Calculated properties

r2SCAN+rVV10 predicts that amorphous (HfO2)0.687(La2O3)0.227(SiO2)0.086 (remark: a learned potential made the glass; this method failed its lab check; its conductivities tend to be low) has an Allen–Feldman thermal conductivity κAF at room temperature of 0.732 W/(m·K) and a thermal diffusivity coefficient at room temperature of 0.319 mm²/s. r2SCAN+rVV10 gives amorphous (Ta2O5)0.587(SiO2)0.286(GeO2)0.127 (remark: a learned potential made the glass; this method failed its lab check; its conductivities tend to be low) an Allen–Feldman thermal conductivity κAF at room temperature of 0.616 W/(m·K) and a thermal diffusivity coefficient at room temperature of 0.302 mm²/s.